Simulation summary

Task: estimate the r²SCAN+rVV10 result for BaH2O4Sn2 (P21/m).
Answer: shortest O–H bond length 0.97 Å, shortest Sn–O bond length 2.05 Å and shortest Ba–O bond length 2.66 Å

Q: What does DFT (r2SCAN) give for Ag2Ca4Zn (R-3m)?
A: The bulk elastic modulus is 31 GPa.

Q: What does hybrid DFT (HSE06) give for a magnesium interstitial in β-Mg2O7V2?
A: The double donor level (2+/+) above Ev is 2.36 eV and the double donor level (2+/+) below Ec is 2.11 eV.

Q: What does DFT (r2SCAN) give for O4OsRb4 (I4/m)?
A: The magnitude of e²qQ/h at the O site is 1.37 MHz and the maximum oxygen nuclear quadrupole resonance (NQR) frequency is 0.367 MHz.

Q: What does r²SCAN with HSE06 band edges give for calcium on the sodium site in devitrite (Ca3Na2O16Si6) (site 2i at 0.1 0.37 0.02, in the growth that favours it most)?
A: The ΔHf (EF = E_VBM + Eg/2) is -0.80 eV.

Q: What does r²SCAN+rVV10 give for amorphous Al65Ti19La16 oxide (remark: a learned potential made the glass)?
A: The harmonic specific heat at 100 K is 0.207 J/(g K), the harmonic specific heat at 150 K is 0.336 J/(g K), the harmonic specific heat at 200 K is 0.444 J/(g K), the harmonic specific heat at 250 K is 0.531 J/(g K), the harmonic specific heat at 300 K is 0.599 J/(g K) and the harmonic specific heat at 400 K is 0.689 J/(g K).

Task: estimate the DFT (r2SCAN) result for Br3CuLiNa (P21/m).
Answer: conduction-band effective mass along b 0.35 m0, conduction-band effective mass at 6° from the a axis 0.41 m0 and electron effective mass in a direction tilted 6 degrees from the perpendicular to the ab plane 0.58 m0

Q: What does DFT (r2SCAN) give for Ba2Be2P4U (C2/m)?
A: The magnitude of e²qQ/h at the Be site is 0.119 MHz and the maximum beryllium nuclear quadrupole resonance (NQR) frequency is 0.066 MHz.

Task: estimate the DFT (LDA) result for Cu6GeRb2Sn (R3m) (remark: doubtful: it includes the strain energy of another functional's geometry).
Answer: heat of formation 0.25 eV atom⁻¹

Q: What does DFT (r2SCAN) give for CuGa2Li4Ni (P-4m2)?
A: The hyperbolic spectral bandwidth Δ(ħω) is 0.00 eV and the average interband ε₂ between 800 and 2500 nm is 24.

Q: What does rMS-RPBEl give for CaGa2Ir2 (P4/mbm)?
A: The electronic density of states near the Fermi level (within about 0.2 eV) is 0.276 states/eV per atom.

Task: estimate the DFT (r2SCAN) result for HfTi2Ga4 (I4/mmm).
Answer: L* value 75, CIELAB a* 2, b* value 0.00 and chroma C* 2

Task: estimate the DFT (r2SCAN) result for orthorhombic PtSi (Pnma).
Answer: percent change in lattice parameter a per 1% change in volume 0.39, per cent change in b-axis length for a unit-cell volume change of 1 per cent 0.33 and Δc/c (%) per 1% ΔV/V 0.28

Q: What does DFT (r2SCAN) give for AlGa3P2Sb2 (Cmm2) (+3% uniaxial strain along [001])?
A: The energy difference ΔE with respect to the unstrained lattice is 5.682 meV/atom and the uniaxial tensile stress (negative in compression) is 2.546 GPa.

Q: What does DFT (r2SCAN) give for AuBaPdZn (R3m)?
A: The R at λ = 450 nm is 42 %, the R at λ = 550 nm is 53 %, the R at λ = 633 nm is 59 % and the R at λ = 650 nm is 60 %.

Task: estimate the DFT (r2SCAN) result for Au3LaSr2 (Cmmm).
Answer: density 9.18 g/cc, energy above the convex hull of competing phases 46 meV/atom, cohesive energy (E_coh) 3.75 eV atom⁻¹ and electronic density of states at the Fermi level N(EF) 0.65 per eV per atom

Q: What does r²SCAN+rVV10 give for Im-3m Na(110) on Cmcm Nb2B3(111), fit 4?
A: The work of separation per unit area is 1.39 J/m2, the shortest nearest-neighbor distance across the interface is 2.65 Å and the work function difference (Na minus Nb2B3) is -1.40 eV.

Task: estimate the PET-OMAD-S (machine-learned potential) result for Cu2MoTa4W (Amm2) (remark: without LO-TO splitting).
Answer: maximum zone-center phonon frequency (no LO-TO splitting) 230 cm-1

Q: What does hybrid DFT (HSE06) give for C12H7CuF5N (P-1)?
A: The calculated lowest direct bandgap is 3.27 eV and the calculated band gap with SOC is 3.26 eV.

Q: What does MACE-MPA-0 (machine-learned potential) give for C2CuNa (P4/mmm) (-1% uniaxial strain along [100])?
A: The average volume per atom is 17.6 Å³/atom.

Q: What does hybrid DFT (HSE06) give for the (10-12) As2CaCu2Sr surface (P-3m1) (top layer As, then Cu, from the bulk band edges)?
A: The surface electron affinity χ is 2.74 eV.

Task: estimate the DFT (r2SCAN) result for MgO4Te (Cmmm).
Answer: distance to the convex hull 21 meV/atom, cohesive energy (E_coh) 4.31 eV atom⁻¹, density 5.38 g/cc and heat of formation with spin-orbit effects included -1.742 eV atom⁻¹

Task: estimate the r²SCAN+rVV10 result for Ba3In2SnBi6 (P-3m1).
Answer: hyperbolic spectral bandwidth Δ(ħω) 0.00 eV and average interband ε₂ between 800 and 2500 nm 32

Q: What does DFT (r2SCAN) give for TaRh3 deposited on Ge(110)?
A: The interface energy is 0.39 J/m2.

Task: estimate the r²SCAN+U result for O4TiV (Cm).
Answer: shear modulus G 62.7 GPa, Young's modulus 168 GPa, ν 0.34, density 3.99 g/cc, bulk modulus 168 GPa and universal anisotropic index 0.97

Task: estimate the CCSD(T) embedded in RPA+ result for zirconium interstitial migration in CSi (3C, doubly positive) (remark: If the spin changes on the way, to 2 unpaired electrons, the barrier in r2SCAN could be as low as 1.84 eV; HSE06's own value at that k-point differs by 0.58 eV from that with the cell's usual sampling, so the defect's levels disperse or its state differs; The region's orbitals weren't clearly set apart from the rest in both structures, so the two regions may not be alike; this method missed its lab check).
Answer: barrier to long-range migration in 3D 2.04 eV

Task: estimate the r²SCAN+rVV10 result for monolayer WSSe (S side down) on TiTe2.
Answer: work per unit area to rigidly separate the interface 0.273 J/m2, sheet-to-surface distance 3.539 Å, work function Φ of the contact 5.027 eV and VL shift on addition of the two-dimensional layer -0.739 eV

Q: What does DFT (r2SCAN) give for Zr5AsP4 (Immm)?
A: The maximum ρλ over the transport axes is 13.6 ×10⁻¹⁶ Ω m².

Task: estimate the r²SCAN with HSE06 band edges result for substitutional nickel on the zinc site in CdS2Zn (P-4m2) (in the growth that favours it most).
Answer: ΔEf(q = +2) with the Fermi energy at the VBM 0.97 eV, ΔEf(q = +1) with the Fermi energy at the VBM 0.03 eV, ΔEf(q = 0) with the Fermi energy at the VBM 0.45 eV, ΔEf(q = -1) with the Fermi energy at the VBM 2.69 eV and ΔEf(q = -2) with the Fermi energy at the VBM 6.20 eV

Q: What does r²SCAN+U give for Fe11InO16 (Cmcm)?
A: The distance to the convex hull is 12 meV/atom and the density is 5.31 g/cc.

Task: estimate the r²SCAN+rVV10 shifted to the HSE06 gap result for C30H26Co3O16 (P-1).
Answer: long-wavelength index of refraction 1.73, optical dielectric constant 2.99, 589 nm refractive index 1.78, long-wavelength birefringence 0.163, optical anisotropy Δn (589 nm) 0.180 and V-number 16

Task: estimate the DFT (r2SCAN) result for WFePt2 (P4/mmm).
Answer: shear modulus G 130 GPa, Young's modulus 334 GPa, ν 0.28, density 17.9 g/cc, bulk modulus 252 GPa and universal anisotropic index 0.69